First-principles data

Task: estimate the MACE-MPA-0 (machine-learned potential) result for ordered W0.5Mo0.5N in No. 44.
Answer: unit-cell volume 78.90 Å³, number of atoms in the cell 8 and volume per atom 9.862 Å³

Q: What does DFT (r2SCAN) give for CoZn2In in No. 65?
A: The unit-cell volume (64 atoms) is 1080 Å³.

Q: What does GFN1-xTB (tight binding) give for willemite-II trisilicon tetranitride?
A: The unit-cell volume is 291.9 Å³ and the number of atoms in the cell is 28.

Task: estimate the rev-vdW-DF2 result for ordered Hf0.5Zr0.5O2 in No. 88.
Answer: unit-cell volume (24 atoms) 266.9 Å³

Task: estimate the r2SCAN+rVV10 result for C18H16Cl2N4O2S2 in No. 2.
Answer: unit-cell volume 459.4 Å³ and number of formula units Z 1

Task: estimate the DFT (PBEsol) result for CaTiO2F2 in No. 160.
Answer: unit-cell volume (hexagonal axes) 199.7 Å³ and number of formula units Z 3

Task: estimate the PET-OMat-S (machine-learned potential) result for rubidium hexachlorozirconate in No. 164.
Answer: unit-cell volume (9 atoms) 280.5 Å³ and volume per atom 31.16 Å³

Task: estimate the r2SCAN+rVV10 result for Hf3MoAs6 in No. 162.
Answer: unit-cell volume 222.6 Å³, number of atoms in the cell 10 and volume per atom 22.26 Å³

Task: estimate the DFT-LDA result for Ba2ZrPbO6 in No. 87.
Answer: unit-cell volume 293.2 Å³, number of formula units Z 2 and volume per atom 14.66 Å³

Q: What does DFT (r2SCAN) give for Ca3BeAl6O13 in No. 160?
A: The unit-cell volume (hexagonal axes) is 919.8 Å³ and the number of atoms in the cell is 69.

Task: estimate the r2SCAN+U result for Rb3Tl2PuO6 in No. 12.
Answer: unit-cell volume 481.9 Å³, number of atoms in the cell 24 and volume per atom 20.08 Å³

Task: estimate the DFT (PBEsol) result for Pb6SeTe5 in No. 164.
Answer: unit-cell volume 389.7 Å³, number of atoms in the cell 12 and volume per atom 32.47 Å³

Q: What does HISS give for NaAgCdSiTe4 in No. 82?
A: The unit-cell volume (16 atoms) is 528.7 Å³ and the volume per atom is 33.05 Å³.

Q: What does DFT (PBEsol) give for TaZrTi2O8 in No. 35?
A: The unit-cell volume is 272.5 Å³ and the number of atoms in the cell is 24.

Q: What does SCAN give for rock-salt SnP in Fm-3m?
A: The unit-cell volume (Z = 4) is 171.6 Å³ and the volume per atom is 21.45 Å³.

Task: estimate the DFT (r2SCAN) result for BeSiF6 in Imm2.
Answer: unit-cell volume (16 atoms) 181.4 Å³